[r2SCANh] mercury sulfide (HgS) (space group P4₂/mnm): unit cell volume = 216.0 Å³, number of formula units Z = 4
[DFT-r2SCAN] Ge3 Pd4 Si1 (space group P2₁/m): unit cell volume = 252.8 Å³, number of formula units Z = 2
[r2SCAN+rVV10] F6 H4 Li2 Mg3 Rb2 (space group I4/mmm): unit cell volume (Z = 2) = 397.8 Å³, volume per atom = 11.70 Å³
[r2SCAN+U] RbMn₂F₈ (rubidium manganese fluoride) (space group P2/m): unit cell volume = 179.5 Å³, number of atoms in the cell = 11
[DFT-r2SCAN] silica (SiO₂) (space group R3̄m): unit cell volume (hexagonal axes, Z = 12) = 540.7 Å³
[DFT-r2SCAN] PdRuMoO₆ (palladium ruthenium molybdenum oxide) (space group P1̄): unit cell volume (72 atoms) = 851.8 Å³, volume per atom = 11.83 Å³
[DFT-PBE] Bi2 Na2 S3 Se1 (space group Imm2): unit cell volume = 396.6 Å³, number of formula units Z = 2
[r2SCAN+rVV10] S4 Se2 Ti3 (space group P3m1): unit cell volume = 181.9 Å³, number of formula units Z = 1
[SevenNet-0+D3(BJ) (machine-learned potential)] Ta₃NbO₁₀ (tantalum niobium oxide) (space group Pm) (remark: doubtful: it relaxed to a cell whose proportions differ from the given one's by over 8%): unit cell volume = 234.1 Å³, number of formula units Z = 1, volume per atom = 16.72 Å³
[SevenNet-l3i5 (machine-learned potential)] CuInSnO₄ (copper indium tin oxide) (space group Pmc2₁): unit cell volume (14 atoms) = 183.8 Å³, volume per atom = 13.13 Å³
[DFT-PBE] ScInGaN₃ (scandium indium gallium nitride) (space group P3m1): unit cell volume = 69.23 Å³, number of formula units Z = 1
[DFT-r2SCAN] Mg3Ga (space group P63/mmc): unit cell volume = 160.2 Å³, number of atoms in the cell = 8
[DFT-HSE06] intermetallic Pd₂CuIn (space group P4/mmm): unit cell volume = 61.68 Å³, number of atoms in the cell = 4, volume per atom = 15.42 Å³
[DFT-PBEsol] BeCuS₂ (beryllium copper sulfide) (space group P4̄m2): unit cell volume = 61.54 Å³, number of atoms in the cell = 4, volume per atom = 15.39 Å³
[DFT-r2SCAN] Tm₄Pd₃Ge (thulium palladium germanide) (space group Pmm2): unit cell volume = 171.4 Å³, number of formula units Z = 1
[PET-OMat-S (machine-learned potential)] FeZn5Te6 (space group P3m1): unit cell volume (Z = 1) = 354.1 Å³
[r2SCAN+rVV10] Tl₂Ag₃InTe₄ (thallium silver indium telluride) (space group P2₁/m): unit cell volume = 604.4 Å³, number of atoms in the cell = 20
[EAM (force field)] intermetallic Pt₆AgAu₃Cu₄ (space group P1): unit cell volume (Z = 1) = 199.9 Å³, volume per atom = 14.28 Å³
[DFT-PBEsol] CsSrSb (cesium strontium antimonide) (space group P4/nmm): unit cell volume (6 atoms) = 276.9 Å³
[DFT-r2SCAN] Ti₃Cr₃GaGe₂ (titanium chromium gallium germanide) (space group P6̄2m): unit cell volume (9 atoms) = 134.5 Å³, volume per atom = 14.95 Å³
[DFT-PBEsol] CoNi (space group P-3m1): unit cell volume (6 atoms) = 62.34 Å³
[WC] KNaO (potassium sodium oxide) (space group P4/nmm): unit cell volume (6 atoms) = 98.39 Å³
[SevenNet-0 (machine-learned potential)] RbThCuS3 (space group Cmcm): unit cell volume (Z = 4) = 641.3 Å³
[r2SCAN+U] RbCrUO₆ (rubidium chromium uranium oxide) (space group P2₁/c): unit cell volume = 587.9 Å³, number of formula units Z = 4